DFT results

Crystal	Space group	System	Functional	Remark	Result	measured
hexagonal PbLaY3Ge3O13	P6_3	-	r2SCAN	-	net spin moment 0.00 μB/atom	-
monoclinic AuF	P2_1/m	-	r2SCAN+rVV10	-	mean vibrational wavenumber of the Au sublattice 126 cm⁻¹; mean vibrational wavenumber of the F sublattice 285 cm⁻¹	-
monoclinic C10H8N2S2	P2_1/c	at 6 GPa	r2SCAN+D3(BJ)	-	hole effective mass (harmonic mean over directions) 1.044 m₀	-
triclinic C10H26IKN2O6	P-1	-	r2SCAN+rVV10	-	energy above hull (E_hull) 115 meV atom⁻¹; crystal binding energy relative to isolated atoms 4.13 eV/atom; ρ 1.75 g/cc; formation enthalpy with spin-orbit coupling -0.497 eV/atom	-
monoclinic Ba5MnN5	C2/m	-	r2SCAN	-	effective mass of holes in a direction inclined at 9° to [10−1] 3.2 m₀; effective mass of holes in a direction inclined at 3° to [101] 6.1 m₀; effective hole mass parallel to b 11 m₀	-
rhombohedral CaHfCl6	R-3	-	r2SCAN	-	c33 40.68 GPa; c44 19.52 GPa; Poisson's ratio ν_H in the Hill approximation 0.219; polycrystalline P-wave velocity 3.331 km s⁻¹; transverse acoustic velocity v_T in polycrystalline form 1.998 km s⁻¹; θ_D from elastic constants 219.8 K	-
hexagonal BaPt4Al6	P-6m2	-	r2SCAN	-	atomic volume 17.6 Å³ per atom	-
calcite LuBO3	R-3c	-	r2SCAN	-	G 70.4 GPa; Young's modulus (Y) 184 GPa; Poisson's ratio σ 0.31; ρ 6.89 g/cc; bulk modulus 154 GPa; universal elastic anisotropy index 0.98	LuBO3 (phase not stated): density = 6.9 g/cm³
tetragonal ordered AlAs0.5P0.5	P-4m2	aluminum vacancy	r2SCAN with HSE06 band edges	further charges may be stable	E(+/3+) - E_VBM 0.58 eV; E_CBM - E(+/3+) 1.34 eV; E(−/+) - E_VBM 0.93 eV; E_CBM - E(−/+) 0.99 eV	-
tetragonal Ta2Ni9Cu	P4/mmm	-	r2SCAN	-	incompressibility 228 GPa	-
ZrCu5 on AlN(000-1)	-	-	r2SCAN	-	interface energy per unit area 1.93 J m⁻²	-
Te0.55Se0.23Ge0.22 glass	-	-	r2SCAN+rVV10	a learned potential made the glass	mass density 5.12 g/cc	-